According to DD-RSH-CAM with spin-orbit coupling, MgZnO₂ (P3m1, No. 156) has a theoretical band gap of 5.42 eV. Experiment gives Mg0.5Zn0.5O (alloy) a band gap of 4.5 eV (film, metastable solid solution). At the r2SCAN level, Ti2ZrAl5 (I4/mmm) shows a theoretical band gap of 0.00 eV.